Simulation summary

At the r2SCAN+rVV10 and r2SCAN level, AsOF3 (P1, #1) shows an electron Frohlich coupling of 2.88, an electron polaron binding of 159 meV, an electron polaron mass of 1.3 m_e, a hole Frohlich coupling of 6.66 and a mean longitudinal polar phonon of 53 meV. At the r2SCAN+rVV10 level, Ba3Ag2Sb4 (C2/m) shows an elastic constant (C11) of 59.8 GPa, an elastic constant (C12) of 32.9 GPa, an elastic constant (C13) of 13.7 GPa, an elastic constant (C22) of 94.1 GPa, an elastic constant (C23) of 32.3 GPa and an elastic constant (C33) of 66.1 GPa. According to DFT (LDA), MgGe2O5 (Cmcm) has a hole mass (harmonic mean over directions) of 2.157 m_e. At the r2SCAN+rVV10 with HSE06 band edges level, a germanium atom occupying a phosphorus lattice site in ordered Sr0.5Ca0.5P (P-62m, #189) (site 2e at 0 0 0.19) shows a zero phonon line (hole capture at charge -1) of 0.57 eV, a relaxation energy (hole capture at charge -1) of 0.21 eV, a mean phonon energy (hole capture at charge -1) of 29 meV, a lower bound on the Huang Rhys factor (hole capture at charge -1) of 7.4, a classical barrier to nonradiative capture (hole capture at charge -1) of 0.15 eV and an emission peak if radiative (hole capture at charge -1) of 0.36 eV. At the DFT-r2SCAN level, a (001)-oriented surface of Mg4Zr3 (I4/mmm, #139) shows a surface energy of 0.82 J/m². At the r2SCAN+rVV10 with HSE06 band edges level, Ag2SiS3 (001) with a NaF (100) overlayer shows a valence offset (film less substrate) of -2.91 eV and a conduction offset (film less substrate) of 3.42 eV. According to r2SCAN+rVV10, a neutral molybdenum-on-selenium antisite (site 3 of 5) in ordered MoS0.5Se1.25Te0.25 (P3m1, #156) (36-atom cell) has a mean outward shift of the defect site's first shell of neighbours of -0.101 Å and a largest shift of a host atom of 0.122 Å. According to r2SCAN+rVV10, Sr8P2N3 (C2/m, #12) has an electrons per atom (filled shells, P 3p) of 4.9, a band centre from the Fermi level (filled shells, P 3p) of -1.98 eV, an electrons per atom (filled shells, N 2p) of 4.8 and a band centre from the Fermi level (filled shells, N 2p) of -1.85 eV. According to r2SCAN+U, CaY3Mn4O12 (Pm, #6) has a resistivity times mean free path along worst axis of 167 ×10⁻¹⁶ Ω m² and a spin polarisation of current of 100 %. According to Boltzmann equation in r2SCAN, Pb2O3 (Pnma, #62) (temperature: 300) has a mean lattice thermal conductivity at 300 K by the Boltzmann equation in r2SCAN of 1.91 W/(m K), a lattice thermal conductivity in r2SCAN at 300 K in the worst direction of 1.30 W/(m K), a ratio of the lattice thermal conductivity in r2SCAN at 300 K in the best direction to that in the worst of 2.4, a mean width of the phonons, as a share of their frequency, in r2SCAN at 300 K of 5.3 % and a share of the lattice thermal conductivity that is tunnelling between modes at 300 K by the Boltzmann equation in r2SCAN of 13.98 %. At the DFT-r2SCAN level, La2AgGa (P4/mmm, #123) (remark: metallic, and in good metals electrons carry most of the heat) shows a bulk over shear modulus of 2.84, a longitudinal sound speed of 3.39 km/s, a transverse sound speed of 1.66 km/s, a mean sound speed of 1.86 km/s, a Debye temperature of 184 K and a minimum lattice thermal conductivity of 0.41 W/(m K). According to DFT-r2SCAN, VCrCo2 (P4/mmm, #123) has a shear modulus of 106 GPa, a Young's modulus of 271 GPa, a Poisson ratio of 0.27, a density of 7.76 g/cm³, a hydrostatic bulk modulus of 200 GPa and a universal anisotropy index of 0.83.